lanthanum yttrium zirconium nitride (LaY2ZrN4) (#10)
functional: r²SCAN
La 5d electron count per atom (filled states): 1.6
lanthanum 5d band centre (filled states only, Fermi level at zero): -3.44 eV
La 4f electron count per atom (filled states): 0.2
lanthanum 4f band centre (filled states only, Fermi level at zero): -2.74 eV
Y 4d electron count per atom (filled states): 1.5
yttrium 4d band centre (filled states only, Fermi level at zero): -3.28 eV

intermetallic Y5Co5In (#63)
functional: r²SCAN
Y 4d electron count per atom (filled states): 2.1
yttrium 4d band centre (filled states only, Fermi level at zero): -1.85 eV
Co 3d electron count per atom (filled states): 7.9
cobalt 3d band centre (filled states only, Fermi level at zero): -2.02 eV
In 5s electron count per atom (filled states): 1.2
indium 5s band centre (filled states only, Fermi level at zero): -6.14 eV

τ-boride Ni21Hf2B6
functional: r²SCAN
Hf 5d electron count per atom (filled states): 3.1
hafnium 5d band centre (filled states only, Fermi level at zero): -3.26 eV
Ni 3d electron count per atom (filled states): 8.8
nickel 3d band centre (filled states only, Fermi level at zero): -2.21 eV
B 2p electron count per atom (filled states): 2.8
boron 2p band centre (filled states only, Fermi level at zero): -4.82 eV

CaPdAl11 (C2/m)
functional: r²SCAN
Pd 4d electron count per atom (filled states): 9.3
palladium 4d band centre (filled states only, Fermi level at zero): -4.65 eV
Al 3p electron count per atom (filled states): 2.2
aluminum 3p band centre (filled states only, Fermi level at zero): -4.28 eV

nickel gallium boride (Ni9GaB8) (#63)
functional: r²SCAN
B 2p electron count per atom (filled states): 2.7
boron 2p band centre (filled states only, Fermi level at zero): -6.03 eV

YScPt2Ga2 (P-3m1)
functional: r²SCAN
Ga 4s electron count per atom (filled states): 1.2
gallium 4s band centre (filled states only, Fermi level at zero): -6.83 eV
Ga 4p electron count per atom (filled states): 2.4
gallium 4p band centre (filled states only, Fermi level at zero): -2.91 eV

intermetallic PdAuZn2 (#123)
functional: r²SCAN
Pd 4d electron count per atom (filled states): 9.6
palladium 4d band centre (filled states only, Fermi level at zero): -3.26 eV
Au 5d electron count per atom (filled states): 9.8
gold 5d band centre (filled states only, Fermi level at zero): -5.12 eV
Zn 3d electron count per atom (filled states): 10
zinc 3d band centre (filled states only, Fermi level at zero): -7.68 eV

intermetallic Sr2Mg2Cu (#15)
functional: r²SCAN
Cu 3d electron count per atom (filled states): 9.9
copper 3d band centre (filled states only, Fermi level at zero): -2.77 eV

Li2ScPuTe4 (P2/m)
functional: r2SCAN+rVV10
Sc 3d electron count per atom (filled states): 1.6
centroid of the occupied Sc 3d PDOS (E_VBM = 0): -2.39 eV
Pu 6d electron count per atom (filled states): 2.2
Pu 5f electron count per atom (filled states): 5.4
centroid of the occupied Pu 5f PDOS (E_VBM = 0): -0.86 eV
Te 5s electron count per atom (filled states): 1.7

NaCdAcBr6 (P-31c)
functional: r2SCAN+rVV10
Cd 4d electron count per atom (filled states): 10
centroid of the occupied Cd 4d PDOS (E_VBM = 0): -6.91 eV
Ac 6d electron count per atom (filled states): 1.6
Ac 5f electron count per atom (filled states): 0.4
centroid of the occupied Ac 5f PDOS (E_VBM = 0): -0.95 eV
Br 4p electron count per atom (filled states): 5.5

calcium gallium nitride (CaGaN) (#129)
functional: r²SCAN
Ga 4s electron count per atom (filled states): 1.1
gallium 4s band centre (filled states only, Fermi level at zero): -6.18 eV
Ga 4p electron count per atom (filled states): 1.7
gallium 4p band centre (filled states only, Fermi level at zero): -3.40 eV
N 2p electron count per atom (filled states): 4.6
nitrogen 2p band centre (filled states only, Fermi level at zero): -2.28 eV

intermetallic HfZrIr (#62)
functional: r²SCAN
Hf 5d electron count per atom (filled states): 3.0
hafnium 5d band centre (filled states only, Fermi level at zero): -2.53 eV
Zr 4d electron count per atom (filled states): 3.0
zirconium 4d band centre (filled states only, Fermi level at zero): -2.29 eV
Ir 5d electron count per atom (filled states): 7.9
iridium 5d band centre (filled states only, Fermi level at zero): -3.42 eV

intermetallic LiPd2Tl (#139)
functional: r²SCAN
Pd 4d electron count per atom (filled states): 9.4
palladium 4d band centre (filled states only, Fermi level at zero): -2.73 eV
Tl 6s electron count per atom (filled states): 1.4
thallium 6s band centre (filled states only, Fermi level at zero): -7.19 eV
Tl 6p electron count per atom (filled states): 2.1
thallium 6p band centre (filled states only, Fermi level at zero): -2.99 eV

intermetallic ZrPd6Zn5 (#65)
functional: r²SCAN
Zr 4d electron count per atom (filled states): 3.1
zirconium 4d band centre (filled states only, Fermi level at zero): -3.29 eV
Pd 4d electron count per atom (filled states): 9.4
palladium 4d band centre (filled states only, Fermi level at zero): -3.60 eV
Zn 3d electron count per atom (filled states): 10
zinc 3d band centre (filled states only, Fermi level at zero): -7.59 eV

sodium erbium chloride (NaErCl4) (#13)
functional: r2SCAN+rVV10
Er 5d electron count per atom (filled states): 1.6
Cl 3p electron count per atom (filled states): 5.5
centroid of the occupied Cl 3p PDOS (E_VBM = 0): -1.31 eV

intermetallic BaMgAg4In2 (#166)
functional: r²SCAN
Ba 5p electron count per atom (filled states): 6.0
barium 5p band centre (filled states only, Fermi level at zero): -13.88 eV
Ag 4d electron count per atom (filled states): 9.8
silver 4d band centre (filled states only, Fermi level at zero): -5.12 eV
In 5s electron count per atom (filled states): 1.5
indium 5s band centre (filled states only, Fermi level at zero): -5.56 eV